* CsP$_7$ [Pbcm, #57]: r2SCAN+rVV10 √⟨u²⟩ per Cartesian component for Cs at 298 K 0.170 Å, √⟨u²⟩ per Cartesian component for P at 298 K 0.149 Å
* SrBOF$_3$ [P2$_1$/c, #14]: DFT-r2SCAN √⟨u²⟩ per Cartesian component for Sr at 298 K 0.098 Å, √⟨u²⟩ per Cartesian component for B at 298 K 0.087 Å, √⟨u²⟩ per Cartesian component for O at 298 K 0.100 Å, √⟨u²⟩ per Cartesian component for F at 298 K 0.112 Å
* Lu2ZnO4 [C2/m]: DFT-r2SCAN √⟨u²⟩ per Cartesian component for Lu at 298 K 0.065 Å, √⟨u²⟩ per Cartesian component for Zn at 298 K 0.101 Å, √⟨u²⟩ per Cartesian component for O at 298 K 0.077 Å
* Sr$_5$Cu$_2$O$_8$ [I4/mmm, #139]: DFT-r2SCAN √⟨u²⟩ per Cartesian component for Sr at 298 K 0.087 Å, √⟨u²⟩ per Cartesian component for Cu at 298 K 0.069 Å, √⟨u²⟩ per Cartesian component for O at 298 K 0.085 Å
* Dy2O3 [P-3m1]: DFT-r2SCAN √⟨u²⟩ per Cartesian component for Dy at 298 K 0.069 Å, √⟨u²⟩ per Cartesian component for O at 298 K 0.085 Å
* ScTi$_2$N$_3$ [Immm, #71]: DFT-r2SCAN √⟨u²⟩ per Cartesian component for Sc at 298 K 0.051 Å, √⟨u²⟩ per Cartesian component for Ti at 298 K 0.058 Å, √⟨u²⟩ per Cartesian component for N at 298 K 0.058 Å
* Li$_4$Al$_3$Ge$_3$O$_{12}$I sodalite: DFT-r2SCAN √⟨u²⟩ per Cartesian component for Li at 298 K 0.125 Å, √⟨u²⟩ per Cartesian component for Al at 298 K 0.080 Å, √⟨u²⟩ per Cartesian component for Ge at 298 K 0.077 Å, √⟨u²⟩ per Cartesian component for O at 298 K 0.096 Å, √⟨u²⟩ per Cartesian component for I at 298 K 0.141 Å
* MnPtPaO₆ [C2/c]: DFT-r2SCAN √⟨u²⟩ per Cartesian component for Mn at 298 K 0.070 Å, √⟨u²⟩ per Cartesian component for Pt at 298 K 0.057 Å, √⟨u²⟩ per Cartesian component for Pa at 298 K 0.069 Å, √⟨u²⟩ per Cartesian component for O at 298 K 0.081 Å
* K$_2$ZnSi$_2$O$_6$ [C222$_1$, #20]: DFT-r2SCAN √⟨u²⟩ per Cartesian component for K at 298 K 0.138 Å, √⟨u²⟩ per Cartesian component for Zn at 298 K 0.090 Å, √⟨u²⟩ per Cartesian component for Si at 298 K 0.082 Å, √⟨u²⟩ per Cartesian component for O at 298 K 0.109 Å
* LaPtGa [Pnma]: DFT-r2SCAN √⟨u²⟩ per Cartesian component for La at 298 K 0.097 Å, √⟨u²⟩ per Cartesian component for Pt at 298 K 0.097 Å, √⟨u²⟩ per Cartesian component for Ga at 298 K 0.100 Å
* Ca2Sb2O7 [Imma]: DFT-r2SCAN √⟨u²⟩ per Cartesian component for Ca at 298 K 0.097 Å, √⟨u²⟩ per Cartesian component for Sb at 298 K 0.051 Å, √⟨u²⟩ per Cartesian component for O at 298 K 0.083 Å
* NaCu$_2$(SeO$_4$)$_2$(OH)$_2$ [C2/m, #12]: DFT-r2SCAN √⟨u²⟩ per Cartesian component for Na at 298 K 0.166 Å, √⟨u²⟩ per Cartesian component for Cu at 298 K 0.099 Å, √⟨u²⟩ per Cartesian component for H at 298 K 0.168 Å, √⟨u²⟩ per Cartesian component for Se at 298 K 0.093 Å, √⟨u²⟩ per Cartesian component for O at 298 K 0.124 Å
* Li$_2$TaO$_3$ [C2/m, #12]: DFT-r2SCAN √⟨u²⟩ per Cartesian component for Li at 298 K 0.148 Å, √⟨u²⟩ per Cartesian component for Ta at 298 K 0.060 Å, √⟨u²⟩ per Cartesian component for O at 298 K 0.078 Å
* TlDyTe2 [R-3m]: r2SCAN+rVV10 √⟨u²⟩ per Cartesian component for Tl at 298 K 0.150 Å, √⟨u²⟩ per Cartesian component for Dy at 298 K 0.100 Å, √⟨u²⟩ per Cartesian component for Te at 298 K 0.101 Å
* ScFe$_2$Si$_2$ [Pbcm, #57]: DFT-r2SCAN √⟨u²⟩ per Cartesian component for Sc at 298 K 0.065 Å, √⟨u²⟩ per Cartesian component for Fe at 298 K 0.060 Å, √⟨u²⟩ per Cartesian component for Si at 298 K 0.065 Å
* CsAc$_3$F$_{10}$ [Fm$\bar{3}$m, #225]: DFT-r2SCAN √⟨u²⟩ per Cartesian component for Cs at 298 K 0.161 Å, √⟨u²⟩ per Cartesian component for Ac at 298 K 0.087 Å, √⟨u²⟩ per Cartesian component for F at 298 K 0.147 Å
* Ca$_2$YAgSe$_4$ [P2/m, #10]: r2SCAN+rVV10 √⟨u²⟩ per Cartesian component for Ag at 298 K 0.219 Å, √⟨u²⟩ per Cartesian component for Ca at 298 K 0.102 Å, √⟨u²⟩ per Cartesian component for Y at 298 K 0.093 Å, √⟨u²⟩ per Cartesian component for Se at 298 K 0.097 Å
* Pb$_2$ZrTiO$_6$ [P4mm, #99]: DFT-r2SCAN √⟨u²⟩ per Cartesian component for Pb at 298 K 0.114 Å, √⟨u²⟩ per Cartesian component for Zr at 298 K 0.066 Å, √⟨u²⟩ per Cartesian component for Ti at 298 K 0.072 Å, √⟨u²⟩ per Cartesian component for O at 298 K 0.101 Å
* SbB$_2$O$_4$F [P3$_2$, #145]: DFT-r2SCAN √⟨u²⟩ per Cartesian component for Sb at 298 K 0.075 Å, √⟨u²⟩ per Cartesian component for B at 298 K 0.074 Å, √⟨u²⟩ per Cartesian component for O at 298 K 0.084 Å, √⟨u²⟩ per Cartesian component for F at 298 K 0.121 Å
* Rb4CuSi2O7 [P-1]: DFT-r2SCAN √⟨u²⟩ per Cartesian component for Rb at 298 K 0.135 Å, √⟨u²⟩ per Cartesian component for Cu at 298 K 0.106 Å, √⟨u²⟩ per Cartesian component for Si at 298 K 0.100 Å, √⟨u²⟩ per Cartesian component for O at 298 K 0.133 Å
* CuMg$_2$V$_2$O$_8$ [P2$_1$/c, #14]: DFT-r2SCAN √⟨u²⟩ per Cartesian component for Cu at 298 K 0.078 Å, √⟨u²⟩ per Cartesian component for Mg at 298 K 0.078 Å, √⟨u²⟩ per Cartesian component for V at 298 K 0.065 Å, √⟨u²⟩ per Cartesian component for O at 298 K 0.082 Å
* Cs$_2$NaInCl$_6$ [Fm$\bar{3}$m, #225]: r2SCAN+rVV10 √⟨u²⟩ per Cartesian component for Cs at 298 K 0.157 Å, √⟨u²⟩ per Cartesian component for Na at 298 K 0.131 Å, √⟨u²⟩ per Cartesian component for In at 298 K 0.106 Å, √⟨u²⟩ per Cartesian component for Cl at 298 K 0.161 Å
* Li₂RuF₆ [P4₂/mnm]: DFT-r2SCAN √⟨u²⟩ per Cartesian component for Li at 298 K 0.124 Å, √⟨u²⟩ per Cartesian component for Ru at 298 K 0.076 Å, √⟨u²⟩ per Cartesian component for F at 298 K 0.109 Å
* 2H-WSe$_2$ [P6$_3$/mmc, #194]: r2SCAN+rVV10 √⟨u²⟩ per Cartesian component for W at 298 K 0.065 Å, √⟨u²⟩ per Cartesian component for Se at 298 K 0.072 Å